formula; space group; method; result
tetragonal NdScGe; I4/mmm, #139; r2SCAN; "unit cell volume 299.0 Å³; number of atoms in the cell 12"
hexagonal ZrAl; P-6m2, #187; r2SCAN; unit cell volume (Z = 7) 269.6 Å³
orthorhombic Sr2BiNbO6; Amm2, #38; r2SCAN+rVV10; unit cell volume (Z = 2) 448.5 Å³
CaOsPtSi2; I-4m2; r2SCAN; "unit cell volume 169.2 Å³; number of formula units Z 2"